warwickite-type MgGaO₄B, at 600 K / r2SCAN / third-order anharmonic force in classically sampled thermal configurations as a percent of the harmonic force 18 / four-phonon scattering as a percentage of all scattering of heat-carrying phonons 11 / 100 × κC/(κP + κC) 18